{"compound": "2H-WSe2", "system": "In on the W site", "method": "r²SCAN+rVV10 with HSE06 band edges", "remark": "further charges may be stable", "transition level above valence band (0/-1) [eV]": 0.62, "transition level below conduction band (0/-1) [eV]": 0.88}
{"compound": "SrZrF6", "space_group": "Cmme", "system": "interstitial Sr", "method": "HSE06", "remark": "further charges may be stable", "transition level above valence band (+2/+1) [eV]": 6.90, "transition level below conduction band (+2/+1) [eV]": 1.82, "transition level above valence band (+1/0) [eV]": 8.22}
{"compound": "Ca3Si8P14", "space_group": "P2_1/c", "system": "H in an interstitial position", "method": "HSE06", "transition level above valence band (+1/-1) [eV]": 1.07, "transition level below conduction band (+1/-1) [eV]": 0.45}
{"compound": "Cd2B2O5", "space_group": "P-1", "system": "Cd self-interstitial", "method": "HSE06", "remark": "further charges may be stable", "transition level above valence band (+2/0) [eV]": 3.30, "transition level below conduction band (+2/0) [eV]": 1.06}
{"compound": "CuAu-ordered CuInS2", "space_group": "P-4m2", "system": "Sn on In's site", "method": "DD-RSH-CAM", "transition level above valence band (+1/0) [eV]": 1.67, "transition level below conduction band (+1/0) [eV]": 0.01}
{"compound": "Ga3Cu3Te4Se2", "space_group": "C2", "system": "F on the Te site, site 4c at 0.08 0.75 0.09", "method": "r²SCAN+rVV10 with HSE06 band edges", "transition level above valence band (+1/-1) [eV]": 0.59, "transition level below conduction band (+1/-1) [eV]": 0.72}
{"compound": "Ti2CaO5", "space_group": "Pbam", "system": "H in an interstitial position", "method": "r²SCAN with HSE06 band edges", "transition level above valence band (+1/0) [eV]": 3.69, "transition level below conduction band (+1/0) [eV]": 0.60, "transition level above valence band (0/-1) [eV]": 3.79, "transition level below conduction band (0/-1) [eV]": 0.50}
{"compound": "Cd4BeS5", "space_group": "I-4", "system": "In on Cd's site", "method": "HSE06", "remark": "further charges may be stable", "transition level above valence band (+1/0) [eV]": 2.56, "transition level below conduction band (+1/0) [eV]": 0.03}
{"compound": "ordered Cd0.875Zn0.125Te", "space_group": "F-43m", "system": "Al on the Zn site", "method": "HSE06", "remark": "further charges may be stable", "transition level above valence band (+1/0) [eV]": 1.59, "transition level below conduction band (+1/0) [eV]": 0.01}
{"compound": "GaCd2AgSe4", "space_group": "I-42m", "system": "Ga vacancy defect", "method": "HSE06", "remark": "further charges may be stable", "transition level above valence band (+3/+2) [eV]": 0.01, "transition level below conduction band (+3/+2) [eV]": 1.43, "transition level above valence band (+2/+1) [eV]": 0.26, "transition level below conduction band (+2/+1) [eV]": 1.19, "transition level above valence band (+1/0) [eV]": 0.41, "transition level below conduction band (+1/0) [eV]": 1.03}
{"compound": "Sr2ZnSbP", "space_group": "P21/m", "system": "Li on Zn's site", "method": "HSE06", "transition level above valence band (0/-1) [eV]": 0.01, "transition level below conduction band (0/-1) [eV]": 0.98}
{"compound": "ZnSrPF", "space_group": "P4/nmm", "system": "P-on-F antisite defect", "method": "DD-RSH-CAM", "transition level above valence band (+2/0) [eV]": 0.79, "transition level below conduction band (+2/0) [eV]": 1.46}
{"compound": "PtF4", "space_group": "Fdd2", "system": "Mn on the Pt site", "method": "r²SCAN with HSE06 band edges", "transition level above valence band (0/-1) [eV]": 2.86}
{"compound": "orthorhombic Ca2Si", "system": "N on the Si site", "method": "r²SCAN with HSE06 band edges", "transition level above valence band (+1/0) [eV]": 0.18, "transition level below conduction band (+1/0) [eV]": 0.53}
{"compound": "a-Zr18.18Al18.18O63.64 (at.%)", "system": "O self-interstitial, mean over sites", "method": "HSE06", "remark": "this method failed its lab check; a learned potential made the glass", "transition level above valence band (0/-2) [eV]": 2.06, "transition level below conduction band (0/-2) [eV]": 3.22}
{"compound": "Y6SeO12", "space_group": "R-3", "system": "C on the O site, site 18f at 0.03 0.23 0.4", "method": "HSE06", "transition level above valence band (+4/+2) [eV]": 1.79, "transition level below conduction band (+4/+2) [eV]": 2.13, "transition level above valence band (+2/0) [eV]": 2.15, "transition level below conduction band (+2/0) [eV]": 1.77}
{"compound": "GaAlSb2", "space_group": "P-4m2", "system": "interstitial Sb", "method": "r²SCAN+rVV10 with HSE06 band edges", "remark": "further charges may be stable", "transition level above valence band (0/-1) [eV]": 0.58, "transition level below conduction band (0/-1) [eV]": 0.52}
{"compound": "ordered GaAs0.875P0.125", "space_group": "F-43m", "system": "H in an interstitial position", "method": "r²SCAN with HSE06 band edges", "transition level above valence band (+1/-1) [eV]": 0.91, "transition level below conduction band (+1/-1) [eV]": 0.58}
{"compound": "TaBaF7", "space_group": "Pa-3", "system": "Ti on the Ta site", "method": "r²SCAN with HSE06 band edges", "remark": "further charges may be stable", "transition level above valence band (0/-1) [eV]": 2.35, "transition level below conduction band (0/-1) [eV]": 5.71, "transition level above valence band (-1/-2) [eV]": 7.37, "transition level below conduction band (-1/-2) [eV]": 0.69}
{"compound": "SnSiSe3", "space_group": "P2_1/c", "system": "Si vacancy defect", "method": "HSE06", "remark": "further charges may be stable", "transition level above valence band (+2/0) [eV]": 0.29, "transition level below conduction band (+2/0) [eV]": 1.92, "transition level above valence band (0/-2) [eV]": 0.51, "transition level below conduction band (0/-2) [eV]": 1.70, "transition level above valence band (-2/-4) [eV]": 1.78, "transition level below conduction band (-2/-4) [eV]": 0.43}
{"compound": "Sn3TiO8", "space_group": "Immm", "system": "H in an interstitial position", "method": "DD-RSH-CAM", "remark": "further charges may be stable", "transition level above valence band (+1/0) [eV]": 3.67, "transition level below conduction band (+1/0) [eV]": 1.24}
{"compound": "black P", "space_group": "Cmce", "system": "substitutional C dopant", "method": "HSE06", "transition level above valence band (0/-1) [eV]": 0.02}
{"compound": "KBOF2", "space_group": "P2_1/c", "system": "F vacancy defect, site 4e at 0.49 0.65 0.07", "method": "DD-RSH-CAM", "remark": "further charges may be stable", "transition level above valence band (+1/0) [eV]": 8.88, "transition level below conduction band (+1/0) [eV]": 3.16, "transition level above valence band (0/-1) [eV]": 10.06, "transition level below conduction band (0/-1) [eV]": 1.99}
{"compound": "ordered CdTe0.75Se0.25", "space_group": "R3m", "system": "F on the Se site", "method": "r²SCAN+rVV10 with HSE06 band edges", "transition level above valence band (+1/-1) [eV]": 1.05, "transition level below conduction band (+1/-1) [eV]": 0.14}
{"compound": "GaO", "space_group": "P4_12_12", "system": "N on the O site", "method": "HSE06", "transition level above valence band (0/-1) [eV]": 1.70, "transition level below conduction band (0/-1) [eV]": 3.16}
{"compound": "ordered Hg0.75Cd0.25S", "space_group": "Pmn2_1", "system": "Hg self-interstitial", "method": "r²SCAN+rVV10 with HSE06 band edges", "remark": "further charges may be stable", "transition level above valence band (+2/+1) [eV]": 0.87, "transition level below conduction band (+2/+1) [eV]": 0.02, "transition level above valence band (+1/0) [eV]": 0.89, "transition level below conduction band (+1/0) [eV]": 0.00}
{"compound": "MgTi2O10P2", "space_group": "P2_1/c", "system": "Mg vacancy defect", "method": "HSE06", "transition level above valence band (+4/+3) [eV]": 0.64, "transition level below conduction band (+4/+3) [eV]": 4.42, "transition level above valence band (+3/+2) [eV]": 0.76, "transition level below conduction band (+3/+2) [eV]": 4.30, "transition level above valence band (+2/+1) [eV]": 0.89, "transition level below conduction band (+2/+1) [eV]": 4.17}
{"compound": "ordered Sr0.2Ca0.8O", "space_group": "C2/m", "system": "Ca vacancy defect, site 4i at 0.4 0 0.6", "method": "r²SCAN with HSE06 band edges", "transition level above valence band (-1/-2) [eV]": 1.47, "transition level below conduction band (-1/-2) [eV]": 3.70}
{"compound": "Na3BP2", "space_group": "P2_1/c", "system": "P vacancy defect, site 4e at 0.45 0.06 0.73", "method": "HSE06", "remark": "further charges may be stable", "transition level above valence band (+1/0) [eV]": 1.82, "transition level below conduction band (+1/0) [eV]": 0.79, "transition level above valence band (0/-1) [eV]": 2.34, "transition level below conduction band (0/-1) [eV]": 0.26}
{"compound": "GaInZn3O6", "space_group": "R3m", "system": "Zn vacancy defect, site 3a at 0 0 0.12", "method": "DD-RSH-CAM", "transition level above valence band (+1/-1) [eV]": 1.99, "transition level below conduction band (+1/-1) [eV]": 2.22, "transition level above valence band (-1/-2) [eV]": 2.71, "transition level below conduction band (-1/-2) [eV]": 1.49}
{"compound": "VCa2O4Cl", "space_group": "Pbcm", "system": "N on the O site, site 8e at 0.46 0.23 0.62", "method": "DD-RSH-CAM", "remark": "further charges may be stable", "transition level above valence band (+3/+2) [eV]": 1.31, "transition level below conduction band (+3/+2) [eV]": 5.49, "transition level above valence band (+2/+1) [eV]": 1.93, "transition level below conduction band (+2/+1) [eV]": 4.87, "transition level above valence band (+1/0) [eV]": 2.73, "transition level below conduction band (+1/0) [eV]": 4.07}
{"compound": "yavapaiite-type BaGe(PO4)2", "space_group": "C2/m", "system": "N on O's site, site 8j at 0.02 0.25 0.32", "method": "HSE06", "remark": "further charges may be stable", "transition level above valence band (0/-1) [eV]": 2.63, "transition level below conduction band (0/-1) [eV]": 3.91}